Simulation summary

IrRhO4 (space group I41md) was studied in r²SCAN (remark: the magnetic order is undecided), where its largest atomic moment equals 0.09 μB, its magnetisation equals 0.05 T, its size of the spin polarisation at Fermi level equals 8 % and its lead of parallel spins over the best other order equals 1.2 meV per magnetic atom.

InAuCs2Br6 (space group Fm-3m) was studied in r2SCAN+rVV10, where its density equals 5.35 g/cm³, its energy above competing phases equals 85 meV/atom, its cohesive energy equals 2.94 eV/atom and its states at Fermi level equals 0.15 per eV per atom.

Bi2PtKRb (space group Cmcm) was studied in r2SCAN+rVV10, where its density equals 7.09 g/cm³, its energy above competing phases equals -13 meV/atom and its cohesive energy equals 3.03 eV/atom.

The (0 1 0) surface plane of Zn4S3Se (space group Cm) (5.8-Å-thick slab) was studied in PBEsol, where its surface ionization energy equals 6.12 eV.

MoCr2Li3O6 (space group C2/m) was studied in r²SCAN (remark: the magnetic order is undecided), where its largest atomic moment equals 2.32 μB, its magnetisation equals 0.32 T and its lead of parallel spins over the best other order equals -230 meV per magnetic atom.

Na2HCl (space group R-3m) was studied in HSE06@PBE, where its computed band gap equals 5.00 eV.

Within PBE, bismuth sesquioxide (space group C2) is found to have a density of 9.71 g/cm³, an energy above competing phases of 82 meV/atom and a cohesive energy of 4.00 eV/atom. Experimentally, Bi2O3 (P21/c) has a cohesive energy of 1735.6 kJ/mol (298 K, standard enthalpy of atomisation). Experimentally, Bi2O3 (α (bismite), P21/c) has a density of 9.371 g/cm³ (298 K, X-ray density).

Within PBE, Re2LaP2 (space group I4/mmm) is found to have a density of 10.54 g/cm³, an energy above competing phases of 169 meV/atom, a cohesive energy of 6.02 eV/atom and a states at Fermi level of 0.62 per eV per atom.

Within r²SCAN, CrRbF4 (space group P4/mmm) is found to have a density of 3.79 g/cm³ and a cohesive energy of 4.42 eV/atom.

Within r²SCAN, Mn2BaSi2 (space group I4/mmm) is found to have a density of 4.86 g/cm³, an energy above competing phases of 31 meV/atom, a cohesive energy of 3.96 eV/atom and a states at Fermi level of 0.20 per eV per atom.

LiMn4O8 (space group I41/a) was studied in r2SCAN+U, where its density equals 4.90 g/cm³ and its states at Fermi level equals 0.158 per eV per atom.

Within r2SCAN+D4, arsenic(V) chloride (space group R-3m) is found to have a net magnetic moment of 0.00 μB/atom.